1. BaRh<sub>2</sub>In<sub>5</sub> (Immm): r²SCAN wavelength at the reflectance minimum 410 nm, dip reflectivity R<sub>dip</sub> 38 %
2. NiAs-type manganese selenide (P6<sub>3</sub>/mmc): r2SCAN, quasi-harmonic to first order direction-averaged linear expansion coefficient α<sub>L</sub>(300 K) computed with the r2SCAN functional 16.4 ppm/K, linear thermal expansivity α averaged from 300 K to 1000 K using the r2SCAN meta-GGA 16.8 ppm/K, r2SCAN-calculated mean Grüneisen constant at 300 K 1.68, thermal pressure coefficient αK_T at 300 K calculated with r²SCAN 3.39 MPa/K
3. Yb<sub>2</sub>MgS<sub>4</sub>(110) surface (Fd-3m), YbS<sub>2</sub> termination above YbMgS<sub>2</sub>: r²SCAN vacuum work function 5.14 eV
4. Ba6AuScHf2Ti2O18 (P3m1): r²SCAN calculated density 7.02 g/cm3, cohesive energy E<sub>c</sub> 6.21 eV/atom
5. hydrogen trititanate (Ti<sub>3</sub>O<sub>5</sub>(OH)<sub>2</sub>) (C2/m): r2SCAN+rVV10 hole DOS effective mass 14 m_0, valence-band effective DOS at 300 K 1.4e+21 per cm³, energy spacing of the two uppermost valence bands 0.00 eV
6. antiperovskite Sr<sub>3</sub>SnO, manganese dopant on a strontium site, in the growth that favours it most: r2SCAN+rVV10 with HSE06 band edges defect formation energy of the 0 charge state for E<sub>F</sub> at the valence band edge 1.45 eV, defect formation energy of the -1 charge state for E<sub>F</sub> at the valence band edge 2.03 eV
7. HfRuRhGa (F-43m): r²SCAN Hf 5d partial density of states at the Fermi level per eV per Hf atom 0.051, Ru 4d partial density of states at the Fermi level per eV per Ru atom 0.14, Rh 4d partial density of states at the Fermi level per eV per Rh atom 0.095, Ga 4s partial density of states at the Fermi level per eV per Ga atom 0.00, Ga 4p partial density of states at the Fermi level per eV per Ga atom 0.024
8. La<sub>4</sub>AgAl<sub>3</sub> (P4/mmm): r²SCAN spectral width of the hyperbolic regime 0.00 eV, ⟨ε<sub>2</sub>^inter⟩ (800–2500 nm) 36
9. ZrTeS<sub>2</sub> (P2<sub>1</sub>/m): r2SCAN+rVV10 average electron effective mass 0.20 m_0
10. half-Heusler ScNiBi (F-43m), scandium-site vacancy, in the growth that favours it most: r2SCAN with HSE06 band edges defect formation energy E^f for a mid-gap Fermi level 0.75 eV
11. Cr<sub>2</sub>Pd<sub>3</sub>Pt<sub>3</sub> (Fmmm): LDA DOS near E<sub>F</sub> (about ±0.4 eV) 1.096 states/eV per atom, DOS spin polarization near E<sub>F</sub> 59.31 %, G<sub>Hill</sub> 112.0 GPa, aggregate Young's modulus Y (VRH) 293.3 GPa, max. atomic spin moment m<sub>s</sub> 2.523 μB, energy relative to the composition-weighted average of CrPt<sub>3</sub> and CrPd<sub>3</sub> in their Pm-3m forms -18.94 meV per atom
12. Mo3WO12 (P1), +3% biaxial strain in the (001) plane: vdW-DF2 cell volume per atom 14.5 Å3/atom
13. Mo2O2(PO4)(P2O7) (P-1): r2SCAN+U fully spin-polarised energy range at the top of the valence band 1.29 eV, energy of the other spin channel's band edge above the conduction band minimum 0.02 eV
14. Ba<sub>3</sub>Sc<sub>2</sub>O<sub>5</sub>S (P4/mmm): r²SCAN elastic tensor component C<sub>11</sub> 173 GPa, elastic tensor component C<sub>12</sub> 85.2 GPa, elastic tensor component C<sub>13</sub> 50.6 GPa, elastic tensor component C<sub>33</sub> 110 GPa, elastic tensor component C<sub>44</sub> 28.5 GPa, elastic tensor component C<sub>66</sub> 77.6 GPa
15. Cu<sub>2</sub>GaBS<sub>4</sub> (I-4): r²SCAN percent expansion of the a axis for 1% volume expansion 0.35, Δc/c (%) per 1% ΔV/V 0.29
16. RhIrZn<sub>4</sub>Si<sub>2</sub> (P-6m2): r²SCAN ε<sub>2</sub> at 3 eV excluding the intraband (Drude) term 16, ε<sub>2</sub> at 5 eV excluding the intraband (Drude) term 9.3